Computed values

crystal	space group	method	remark	result
PrCoC₂	Cc	r2SCAN	-	11 component of the elastic stiffness tensor in Voigt notation 278 GPa; 12 component of the elastic stiffness tensor in Voigt notation 100 GPa; 13 component of the elastic stiffness tensor in Voigt notation 96.5 GPa; 22 component of the elastic stiffness tensor in Voigt notation 273 GPa; 23 component of the elastic stiffness tensor in Voigt notation 96.1 GPa; 33 component of the elastic stiffness tensor in Voigt notation 357 GPa
Ta₂Nb₃W₃	Immm	r2SCAN	-	44 component of the elastic stiffness tensor in Voigt notation 84.2 GPa; 55 component of the elastic stiffness tensor in Voigt notation 68.0 GPa; 66 component of the elastic stiffness tensor in Voigt notation 42.2 GPa
Y₂Sc₃Si₄	P2₁/c	r2SCAN	-	44 component of the elastic stiffness tensor in Voigt notation 62.5 GPa; 55 component of the elastic stiffness tensor in Voigt notation 55.5 GPa; 66 component of the elastic stiffness tensor in Voigt notation 78.0 GPa; 15 component of the elastic stiffness tensor in Voigt notation -1.9 GPa; 25 component of the elastic stiffness tensor in Voigt notation -0.5 GPa; 35 component of the elastic stiffness tensor in Voigt notation -5.4 GPa
V₆MoFe₅	Immm	r2SCAN	-	44 component of the elastic stiffness tensor in Voigt notation 91.4 GPa; 55 component of the elastic stiffness tensor in Voigt notation 94.0 GPa; 66 component of the elastic stiffness tensor in Voigt notation 90.9 GPa
YFeGe2O7	C2/m	r2SCAN+U	-	44 component of the elastic stiffness tensor in Voigt notation 20.5 GPa; 55 component of the elastic stiffness tensor in Voigt notation 58.3 GPa; 66 component of the elastic stiffness tensor in Voigt notation 48.8 GPa; 15 component of the elastic stiffness tensor in Voigt notation -21.7 GPa; 25 component of the elastic stiffness tensor in Voigt notation -26.7 GPa; 35 component of the elastic stiffness tensor in Voigt notation -10.5 GPa
CsPb₃Br₇	C2/m	r2SCAN+rVV10	-	44 component of the elastic stiffness tensor in Voigt notation 11.7 GPa; 55 component of the elastic stiffness tensor in Voigt notation 12.5 GPa; 66 component of the elastic stiffness tensor in Voigt notation 7.3 GPa; 15 component of the elastic stiffness tensor in Voigt notation 5.7 GPa; 25 component of the elastic stiffness tensor in Voigt notation 9.4 GPa; 35 component of the elastic stiffness tensor in Voigt notation 1.3 GPa
BaW₂TeO₉	P2₁	r2SCAN	-	11 component of the elastic stiffness tensor in Voigt notation 87.5 GPa; 12 component of the elastic stiffness tensor in Voigt notation 41.0 GPa; 13 component of the elastic stiffness tensor in Voigt notation 31.7 GPa; 22 component of the elastic stiffness tensor in Voigt notation 142 GPa; 23 component of the elastic stiffness tensor in Voigt notation 50.3 GPa; 33 component of the elastic stiffness tensor in Voigt notation 118 GPa
Sc₂Zr₃Fe₂	C2/m	r2SCAN	-	46 component of the elastic stiffness tensor in Voigt notation 1.5 GPa
Na2MnSiO4	Pc	r2SCAN+U	-	44 component of the elastic stiffness tensor in Voigt notation 36.4 GPa; 55 component of the elastic stiffness tensor in Voigt notation 40.0 GPa; 66 component of the elastic stiffness tensor in Voigt notation 23.8 GPa; 15 component of the elastic stiffness tensor in Voigt notation -0.5 GPa; 25 component of the elastic stiffness tensor in Voigt notation -1.5 GPa; 35 component of the elastic stiffness tensor in Voigt notation 0.7 GPa
HfTiNiIr	F-43m	r2SCAN	-	11 component of the elastic stiffness tensor in Voigt notation 187 GPa; 12 component of the elastic stiffness tensor in Voigt notation 187 GPa; 44 component of the elastic stiffness tensor in Voigt notation 39.4 GPa
C₇H₈O₂S	P-1	r2SCAN+rVV10	-	44 component of the elastic stiffness tensor in Voigt notation 12.2 GPa; 55 component of the elastic stiffness tensor in Voigt notation 12.6 GPa; 66 component of the elastic stiffness tensor in Voigt notation 8.0 GPa; 14 component of the elastic stiffness tensor in Voigt notation 3.3 GPa; 15 component of the elastic stiffness tensor in Voigt notation -4.3 GPa; 16 component of the elastic stiffness tensor in Voigt notation -1.2 GPa
CoNi6Ga	P4/mmm	r2SCAN	-	11 component of the elastic stiffness tensor in Voigt notation 290 GPa; 12 component of the elastic stiffness tensor in Voigt notation 173 GPa; 13 component of the elastic stiffness tensor in Voigt notation 166 GPa; 33 component of the elastic stiffness tensor in Voigt notation 290 GPa; 44 component of the elastic stiffness tensor in Voigt notation 137 GPa; 66 component of the elastic stiffness tensor in Voigt notation 145 GPa
Ca₂TiWO₆	P-1	r2SCAN+U	-	44 component of the elastic stiffness tensor in Voigt notation 42.3 GPa; 55 component of the elastic stiffness tensor in Voigt notation 50.9 GPa; 66 component of the elastic stiffness tensor in Voigt notation 129 GPa; 14 component of the elastic stiffness tensor in Voigt notation 1.0 GPa; 15 component of the elastic stiffness tensor in Voigt notation -21.2 GPa; 16 component of the elastic stiffness tensor in Voigt notation 5.0 GPa
BaSb₂F₁₂ (barium hexafluoroantimonate)	P-1	r2SCAN+rVV10	-	24 component of the elastic stiffness tensor in Voigt notation 1.2 GPa; 25 component of the elastic stiffness tensor in Voigt notation -2.3 GPa; 26 component of the elastic stiffness tensor in Voigt notation -4.4 GPa; 34 component of the elastic stiffness tensor in Voigt notation 1.0 GPa; 35 component of the elastic stiffness tensor in Voigt notation -6.0 GPa; 36 component of the elastic stiffness tensor in Voigt notation 3.9 GPa
Ca₂TeF₂	I4/mmm	r2SCAN	-	11 component of the elastic stiffness tensor in Voigt notation 129 GPa; 12 component of the elastic stiffness tensor in Voigt notation 21.5 GPa; 13 component of the elastic stiffness tensor in Voigt notation 33.6 GPa; 33 component of the elastic stiffness tensor in Voigt notation 101 GPa; 44 component of the elastic stiffness tensor in Voigt notation 23.8 GPa; 66 component of the elastic stiffness tensor in Voigt notation 26.8 GPa
Ba₁₂Cl₅F₁₉	P-62m	r2SCAN	-	11 component of the elastic stiffness tensor in Voigt notation 89.6 GPa; 12 component of the elastic stiffness tensor in Voigt notation 45.0 GPa; 13 component of the elastic stiffness tensor in Voigt notation 38.0 GPa; 33 component of the elastic stiffness tensor in Voigt notation 81.9 GPa; 44 component of the elastic stiffness tensor in Voigt notation 20.5 GPa
glaserite-type Na₃Fe(PO₄)₂	-	r2SCAN+U	-	46 component of the elastic stiffness tensor in Voigt notation -7.3 GPa
Na₂V(SO₄)F₃	P-1	r2SCAN+U	-	45 component of the elastic stiffness tensor in Voigt notation 1.0 GPa; 46 component of the elastic stiffness tensor in Voigt notation 7.7 GPa; 56 component of the elastic stiffness tensor in Voigt notation 5.3 GPa
Y2MnO4(AsO4)	I-4m2	r2SCAN+U	-	11 component of the elastic stiffness tensor in Voigt notation 236 GPa; 12 component of the elastic stiffness tensor in Voigt notation 49.0 GPa; 13 component of the elastic stiffness tensor in Voigt notation 92.2 GPa; 33 component of the elastic stiffness tensor in Voigt notation 329 GPa; 44 component of the elastic stiffness tensor in Voigt notation 59.2 GPa; 66 component of the elastic stiffness tensor in Voigt notation 17.9 GPa
K3AlTe3	P21/c	r2SCAN+rVV10	-	46 component of the elastic stiffness tensor in Voigt notation -3.8 GPa
RbFeS2	C2/c	r2SCAN+rVV10	-	46 component of the elastic stiffness tensor in Voigt notation -2.3 GPa
SrGaSn₂	C2/c	r2SCAN	elastically unstable	46 component of the elastic stiffness tensor in Voigt notation 3.5 GPa
LaMnCuGe₂	I-4m2	r2SCAN	-	11 component of the elastic stiffness tensor in Voigt notation 173 GPa; 12 component of the elastic stiffness tensor in Voigt notation 42.3 GPa; 13 component of the elastic stiffness tensor in Voigt notation 62.9 GPa; 33 component of the elastic stiffness tensor in Voigt notation 140 GPa; 44 component of the elastic stiffness tensor in Voigt notation 66.7 GPa; 66 component of the elastic stiffness tensor in Voigt notation 55.2 GPa
Mg₅In₄Bi	P4/mmm	r2SCAN	elastically unstable	11 component of the elastic stiffness tensor in Voigt notation 28.9 GPa; 12 component of the elastic stiffness tensor in Voigt notation 60.3 GPa; 13 component of the elastic stiffness tensor in Voigt notation 42.6 GPa; 33 component of the elastic stiffness tensor in Voigt notation 60.1 GPa; 44 component of the elastic stiffness tensor in Voigt notation 10.1 GPa; 66 component of the elastic stiffness tensor in Voigt notation 16.1 GPa